trigonal Ag₅Br₆Li [P3m1] by r2SCAN+rVV10 → unit-cell volume (Z = 1) 324.8 Å³, volume per atom 27.07 Å³
trigonal AgF₆KTi [P312] by BEEF-vdW → unit-cell volume 166.4 Å³, number of atoms in the cell 9, volume per atom 18.49 Å³
tetragonal CoIr₆Re [P4/nmm] by r2SCAN meta-GGA → unit-cell volume (Z = 2) 222.9 Å³, volume per atom 13.93 Å³
monoclinic InP₂S₆Tl [P2₁] by r2SCAN meta-GGA → unit-cell volume (Z = 2) 525.8 Å³
β-silver monoiodide [P6₃mc] by r2SCAN meta-GGA → unit-cell volume 142.3 Å³, number of atoms in the cell 4, volume per atom 35.57 Å³
chalcopyrite Sb₂SiZn by HSE06 hybrid DFT → unit-cell volume 441.4 Å³, number of formula units Z 4
tetragonal Ag₈Nb [I4/mmm] by SevenNet-0 (machine-learned potential) → unit-cell volume 322.1 Å³, number of atoms in the cell 18
tetragonal PPd₂SiSr [I4mm] by DFT-LDA → unit-cell volume 171.7 Å³, number of atoms in the cell 10